Calculated properties

crystal & space group & method & result \\
\hline
HfTa3C4 & P4/mmm & PBEsol & bulk modulus K 320 GPa \\
copper chromate & Cmcm & a test of r2SCAN+U's magnetic order (no splitting calculated) & average altermagnetic spin splitting (HSE06) 0.000 eV \\